Computed values

When AlScZn (#187) is calculated with r2SCAN (remark: metallic, and in good metals electrons carry most of the heat), the B/G is 1.25, the longitudinal sound velocity v_L is 6.51 km/s, the S-wave velocity V_S is 4.05 km/s, the average elastic wave velocity v_m is 4.46 km/s, the Debye temp. is 510 K and the minimum lattice thermal conductivity is 1.2 W/(m·K).
When CdLa₂ (#63) is calculated with HSE06, the E_form is -0.3 eV per atom.
We ran r2SCAN+U, scaled to measurement on MgSb2O6 (P-31m) and found that its Mn²⁺ emission energy (r2SCAN+U) is 2.11 eV.
We ran r2SCAN on AgAl₂Pd (#225) and found that its V/N is 15 A^3/atom.
We ran r2SCAN on F-O₇Si₂Sm₂ and found that its E_form is -3.5 eV per atom.
We ran r2SCAN+rVV10 on C₁₀H₁₃ClN₂O₄ (#4) and found that its E_form is -0.3 eV per atom.
When GaMoRh₆ (#123) is calculated with SevenNet-0 (machine-learned potential), the incompressibility is 242 GPa.
When Cd3Te2Cl2 (P42/nmc) is calculated with r2SCAN+rVV10, the E_form is -0.9 eV per atom.
We ran PBEsol on ZrRhSb (F-43m) (remark: without LO-TO splitting) and found that its highest Γ-point phonon frequency is 211 cm⁻¹.
We ran PBEsol on AuBiCsRb (#40) and found that its electron effective mass is 0.21 m_e.
We ran r2SCAN on BLa₂MnPt₆ (#166) and found that its EFG tensor eigenvalue V_zz for La is 4.73 ×10²¹ V/m², its EFG asymmetry parameter η at the La site is 0.00, its La quadrupolar coupling constant C_Q (absolute value) is 23.6 MHz, its maximum lanthanum nuclear quadrupole resonance (NQR) frequency is 5.05 MHz, its EFG tensor eigenvalue V_zz for Mn is -9.02 ×10²¹ V/m² and its EFG asymmetry parameter η at the Mn site is 0.00.
When O₅PuTi (#12) is calculated with r2SCAN, the electron effective mass is 19.00 m_e.
When O₇Tc₂Y₂ (#227) is calculated with HSE06, the E_form is -2.6 eV per atom.
We ran r2SCAN on 2H-AgInO₂ (#194) and found that its frequency of the strongest IR mode is 364 cm⁻¹, its integrated intensity of the strongest infrared absorption band is 1177 km/mol, its total IR intensity is 1958 km/mol and its highest LO frequency of the IR-active modes is 640 cm⁻¹.
When a Mg substitutional on Sc in NbO₄Sc (#30) is calculated with r2SCAN with HSE06 band edges, the E_ZPL (electron capture, initial charge 0) is 3.91 eV.
We ran r2SCAN+rVV10 with HSE06 band edges on a Li substitutional on Mg in Cd₂Mg₂Se₃Te (#5) (remark: further charges may be stable) and found that its E_ZPL (electron capture, initial charge 0) is 1.70 eV, its reorganisation energy λ for electron capture by a centre of charge 0 is 0.47 eV, its average vibrational quantum for electron capture by a centre of charge 0 is 22 meV, its lower-bound Huang-Rhys factor for capture of an electron by the defect with charge 0 is 21.2, its classical NMP barrier (e⁻ capture, initial charge state 0) is 0.80 eV and its luminescence band maximum for radiative capture of an electron by the defect with charge 0 is 1.23 eV.
When CN₂Ta₆ (#162) is calculated with r2SCAN, the V/N is 13 A^3/atom.
When Al₂Fe₃W (#123) is calculated with r2SCAN, the real dielectric function ε_1(633 nm) is 0.97 and the optical dielectric constant (imaginary part, 633 nm) is 20.
We ran LDA on As₃BiIn₄ (#215) and found that its V/N is 29 A^3/atom.
When BRuTa (#55) is calculated with r2SCAN, the stiffness coefficient c44 is 209 GPa, the stiffness coefficient c55 is 212 GPa and the stiffness coefficient c66 is 174 GPa.
When Ba₂CuPt (#11) is calculated with r2SCAN, the density of states within about 0.2 eV of the Fermi energy is 0.601 states/eV per atom, the Hill-averaged shear modulus G_H is 14.83 GPa, the E_VRH is 37.97 GPa, the total-energy difference E − E_R3m is 18.57 meV/atom, the ν_H is 0.280 and the polycrystalline longitudinal elastic wave velocity v_l is 2.601 km/s.
We ran r2SCAN+U on B₆MnO₁₈Sr₆Y (#2) and found that its stiffness coefficient c45 is 3.3 GPa, its stiffness coefficient c46 is 2.8 GPa and its stiffness coefficient c56 is 4.6 GPa.
We ran r2SCAN+rVV10 on Ba₂BiMgSb (#36) and found that its Bi quadrupolar coupling constant C_Q (absolute value) is 232 MHz, its maximum bismuth nuclear quadrupole resonance (NQR) frequency is 38.5 MHz, its EFG tensor eigenvalue V_zz for Sb is 13.0 ×10²¹ V/m², its EFG asymmetry parameter η at the Sb site is 0.85, its Sb quadrupolar coupling constant C_Q (absolute value) is 171 MHz and its maximum antimony nuclear quadrupole resonance (NQR) frequency is 46.4 MHz.
When HgMg₄S₅ (#160) is calculated with r2SCAN, the B/G is 3.08, the longitudinal sound velocity v_L is 5.11 km/s, the S-wave velocity V_S is 2.43 km/s, the average elastic wave velocity v_m is 2.74 km/s, the Debye temp. is 285 K and the minimum lattice thermal conductivity is 0.68 W/(m·K).
When Bi4SiSe7 (P-3m1) is calculated with r2SCAN+rVV10, the shear modulus is 22.7 GPa, the Young modulus is 56.3 GPa, the Poisson coefficient is 0.24, the ρ_calc is 7.11 g/cc, the bulk modulus of elasticity is 33.3 GPa and the A_U is 1.3.
We ran r2SCAN+rVV10 on BaF₈O₂V₂ (#2) (remark: without LO-TO splitting) and found that its highest Γ-point phonon frequency is 1086 cm⁻¹.
When N on O's site in ZnSeO3 (Pnma) (site 8d at 0.19 0.08 0.37) is calculated with r2SCAN with HSE06 band edges, the unpaired electron count at charge +3 is 2, the unpaired electron count at charge +1 is 0.00, the unpaired electron count at charge 0 is 1 and the unpaired electron count at charge -1 is 0.00.
When CoSiSr (#129) is calculated with r2SCAN, the frequency of the lowest Γ-point optical mode (negative values denote imaginary frequencies) is 92.29 cm⁻¹.
When Sc6Sn2BiTe3 (C2/m) is calculated with r2SCAN+rVV10, the theoretical band gap including spin-orbit coupling is 0.00 eV.
When the (1 0 0) surface plane of Al₁₈Mg₃V₂ (#227) (terminated by 2 Al over 4 Al (out of MgAl₄) and 2 Al and, on the other side, terminated by Mg (out of MgAl₄) over 4 Al) is calculated with r2SCAN, the mean E_surf is 1.25 J/m^2 and the directionally averaged mean tensile surface stress f is 2.0 N/m.
When O₄V₂Zn (#1) is calculated with r2SCAN+U, the shear modulus is 68.7 GPa, the Young modulus is 184 GPa, the Poisson coefficient is 0.34, the ρ_calc is 5.15 g/cc, the bulk modulus of elasticity is 188 GPa and the A_U is 0.27. In experiments on O4V2Zn (spinel, Fd-3m), the density is 5.17 g/cm³ (X-ray density).
We ran HSE06 on H on N's site in amorphous AlN (mean over sites) (remark: this method failed its lab check in oxides; a learned potential made the glass) and found that its effective electron–electron correlation energy U (charge state +1) is -0.38 eV.